When BaCa3Au4 (P4/mmm, No. 123) is calculated with r2SCAN, the main component Vzz of the EFG tensor at Ba is -0.51 ×10²¹ V/m², the asymmetry parameter of the electric field gradient at Ba is 0.00, the unsigned quadrupole coupling constant (QCC) of Ba is 2.91 MHz and the Ba NQR frequency ν_NQR (highest line) is 1.45 MHz.
When ZnNi2Br6 (P-31m, No. 162) (lattice parameters set to CdNi2Br6 values) is calculated with DD-r²SCANH, the net magnetization is 0.44 μB/atom.
We ran MACE-MPA-0 (machine-learned potential) on TaAu (Pm-3m, No. 221) (1/1 SL) and found that its volume per atom is 17.8 Å³/atom.
We ran LDA on MgHfRuAu (F-43m, No. 216) and found that its mean density of states in a window of roughly ±0.2 eV centred on EF is 0.543 states/eV per atom and its average vF is 5.466 10⁵ m/s.
We ran r2SCAN on UCo2Ge2 (C2/m, No. 12) and found that its C46 is -6.3 GPa.
We ran r²SCAN with HSE06 band edges on O vacancy in Ca2ScSbO6 (P21/c) (site 4e at 0.36 0.21 0.05) (remark: further charges may be stable) and found that its 300 K emission peak width (FWHM) for capture of a CBM electron by the +1 charge state is 0.72 eV.
When ZrNb2Si (Cmcm) is calculated with r2SCAN, the nearest-neighbour bond length d(Nb–Si) is 2.61 Å and the nearest-neighbour bond length d(Zr–Si) is 2.80 Å.
We ran r²SCAN+U on Ca2CoPtO6 (P-1, No. 2) and found that its K0 is 167 GPa.
When LaY2Ge4 (Immm, No. 71) is calculated with r2SCAN, the ⟨V_Bader⟩(La) is 23.2 Å3, the ⟨V_Bader⟩(Y) is 17.0 Å3 and the ⟨V_Bader⟩(Ge) is 26.2 Å3.
When MnZrSe4 (C2/m) is calculated with r²SCAN+rVV10 (remark: without LO-TO splitting), the ω_max(Γ) is 265 cm-1.
We ran PET-OMAD-S (machine-learned potential) on TiGeO4 (I-4m2, No. 119) (ε_biax = -2% in the (001) plane) and found that its isotropic average of the lattice thermal conductivity tensor at room temperature is 15.95 W/m·K, its 300 K lattice thermal conductivity (LTC) transverse to the c axis is 18.68 W/m·K, its κph ∥ c at room temperature is 10.48 W/m·K and its mean phonon thermal conductivity κph at room temperature, excluding phonon-isotope scattering is 16.15 W/m·K.
When conduction electrons in Mg3WN3 (Cmcm, No. 63) is calculated with r²SCAN with spin–orbit coupling (remark: The undoped crystal's own electrons and holes change the coefficient by 10 μV/K or more up to 10²⁰ per cm³ at 300 K, up to 10²⁰ at 600 K and up to 10²¹ at 900 K, and the second set's often at heavier doping and lower temperature too. Those values, of which some even have their sign reversed, hang on the overlap, and on giving electrons and holes the same relaxation time. r2SCAN can close a real gap), the S at carrier concentration 1e+18 cm⁻³ and T = 900 K is -5 uV/K, the S at carrier concentration 1e+19 cm⁻³ and T = 900 K is -5 uV/K, the S at carrier concentration 1e+20 cm⁻³ and T = 900 K is -6 uV/K and the S at carrier concentration 1e+21 cm⁻³ and T = 900 K is 4 uV/K.
We ran r2SCAN on La3CO2 (Immm, No. 71) and found that its absorption cross section per unit volume of a small sphere in water from 400 to 700 nm is 20 μm²/μm³ and its absorption cross section per unit volume of a small sphere in water from 700 to 1350 nm is 20 μm²/μm³.
When PtGaSi (P4/nmm, No. 129) is calculated with r2SCAN, the nearest-neighbour bond length d(Pt–Si) is 2.44 Å and the nearest-neighbour bond length d(Pt–Ga) is 2.63 Å.
When Mo incorporated on the As sublattice in Ba3(AsO4)2 (barium arsenate) (R-3m, No. 166) (optimal growth conditions for forming the defect) is calculated with r²SCAN with HSE06 band edges, the charge-state +1 formation energy (EF at the VB maximum) is -3.75 eV, the charge-state 0 formation energy (EF at the VB maximum) is 0.81 eV and the charge-state -1 formation energy (EF at the VB maximum) is 6.21 eV.
We ran r2SCAN on NbNi6Al (P4/mmm) and found that its energy of the highest-frequency phonon mode is 43 meV.